Computed values

r2SCAN and HSE06 predicts that monoclinic Gd2WO6 [P2/c] has a ν of the strongest IR band of 338 1/cm, an integrated intensity of the strongest infrared absorption band of 1513 km/mol, a ΣI_IR of 9849 km/mol and a maximum polar-mode LO frequency ωLO of 850 1/cm.